First-principles data

According to r2SCAN+DMFT at 600 K with a fixed double counting, Ge1 Ti3 in #82 has a magnetic-ion contribution to the states at the poorer edge of the DMFT gap (0 if there is no gap or a wide band sets it) of 0.00 %. According to r2SCAN+DMFT at 600 K with a fixed double counting, MAB phase Mn2AlB2 in #65 has a magnetic-ion contribution to the states at the poorer edge of the DMFT gap (0 if there is no gap or a wide band sets it) of 0.00 %. According to PBEsol+DMFT at 600 K with a fixed double counting, breithauptite (NiSb) in P63/mmc has a magnetic-ion contribution to the states at the poorer edge of the DMFT gap (0 if there is no gap or a wide band sets it) of 0.00 %. At the r2SCAN+DMFT at 600 K level, O9 Ru3 Sr1 in #11 (double counting: following, kelvin: 600) shows a magnetic-ion contribution to the states at the poorer edge of the DMFT gap (0 if there is no gap or a wide band sets it) of 0.00 %. At the PBEsol+DMFT at 600 K with a fixed double counting level, Ga2 Mn1 Ru1 in #123 shows a magnetic-ion contribution to the states at the poorer edge of the DMFT gap (0 if there is no gap or a wide band sets it) of 0.00 % and a mean long-time local moment on manganese in dynamical mean-field theory of 2.77 Bohr magnetons. According to r2SCAN+DMFT at 600 K, Cr5 N2 Zn1 in #12 (double counting: following, bands: r2scan, kelvin: 600) has a magnetic-ion contribution to the states at the poorer edge of the DMFT gap (0 if there is no gap or a wide band sets it) of 0.00 %. At the PBEsol+DMFT at 600 K with a fixed double counting level, Co2 Fe8 Ga1 in #12 shows a magnetic-ion contribution to the states at the poorer edge of the DMFT gap (0 if there is no gap or a wide band sets it) of 0.00 % and a mean long-time local moment on iron in dynamical mean-field theory of 1.89 Bohr magnetons. At the r2SCAN+DMFT at 600 K level, CrTi2O5 in P-1 shows a magnetic-ion contribution to the states at the poorer edge of the DMFT gap (0 if there is no gap or a wide band sets it) of 62 %. According to PBEsol+DMFT at 600 K with a fixed double counting, Al9 Ca4 Lu2 Mn3 in #5 (double counting: fixed, bands: pbesol, kelvin: 600) has a magnetic-ion contribution to the states at the poorer edge of the DMFT gap (0 if there is no gap or a wide band sets it) of 0.00 % and a mean long-time local moment on manganese in dynamical mean-field theory of 3.50 Bohr magnetons. According to PBEsol+DMFT at 600 K with a fixed double counting, Ga1 Mn3 V2 in #164 (double counting: fixed, bands: pbesol, kelvin: 600) has a magnetic-ion contribution to the states at the poorer edge of the DMFT gap (0 if there is no gap or a wide band sets it) of 0.00 %. At the PBEsol+DMFT at 600 K level, Ba1 Na1 Nb2 O6 in #123 shows a magnetic-ion contribution to the states at the poorer edge of the DMFT gap (0 if there is no gap or a wide band sets it) of 0.00 %. According to r2SCAN+DMFT at 600 K with a fixed double counting, Ge1 Ni1 Pd1 in #129 has a magnetic-ion contribution to the states at the poorer edge of the DMFT gap (0 if there is no gap or a wide band sets it) of 0.00 %.